With r2SCAN, we obtain for spinel zinc indate in Fd-3m a volume of the unit cell of 711.2 Å³ and a number of atoms in the cell of 56.

With r2SCAN, we obtain for magnesium titanate perovskite in Pnma a volume of the unit cell (Z = 4) of 196.7 Å³.

With PBEsol, we obtain for In₅GaN₃PAs₂ in Cm a volume of the unit cell of 480.9 Å³ and a number of atoms in the cell of 24.

Calculations on Rb₂TlRhF₆ in Fm-3m with PBEsol yield a volume of the unit cell of 742.6 Å³ and a number of formula units Z of 4.

With WC, we obtain for L12 MnNi₃ in Pm-3m a volume of the unit cell (Z = 1) of 43.25 Å³.

Calculations on CsTlO₂ in I-42d with r2SCAN yield a volume of the unit cell (Z = 4) of 350.9 Å³ and a volume per atom of 21.93 Å³.

With r2SCAN, we obtain for sodium indium tungstate in P2/c a volume of the unit cell (Z = 2) of 295.7 Å³.

Calculations on Co₂₅Al₄ in I-43m with r2SCAN yield a volume of the unit cell of 647.9 Å³, a number of atoms in the cell of 58 and a volume per atom of 11.17 Å³.

With PET-OMat-S (machine-learned potential), we obtain for Ge₃Sn₃Si₂ in Cm a volume of the unit cell (16 atoms) of 462.8 Å³ and a volume per atom of 28.93 Å³.

With r2SCAN+SOC, we obtain for LaWN₂ in P4/mmm a volume of the unit cell of 57.61 Å³ and a number of formula units Z of 1.

Calculations on rock salt lead selenide with rev-vdW-DF2 yield a volume of the unit cell of 234.8 Å³ and a number of formula units Z of 4.

Calculations on Rb₂AuBr in R-3m with TPSS yield a volume of the unit cell (hexagonal axes) of 540.9 Å³ and a number of atoms in the cell of 12.